DFT results

At the DFT (PBEsol) level, ZrIn3 in I4/mmm shows an elastic Debye temperature of 304.7 K.